calcium orthovanadate (Ca3V2O8) (space group C2/m); DFT-LDA; cell volume: 319.6 Å³; number of atoms in the cell: 26